Simulation summary

| Crystal | Space group | Theory | Sizes of the largest moments within atomic spheres (Pd) [μB] |
|---|---|---|---|
| Nb3PdS6 | P6_322, #182 | DFT-HSE06 | 0.64 |